K₂TbDySe₄ (space group P2/m)
functional: r²SCAN+rVV10
electron effective mass: 0.52 m0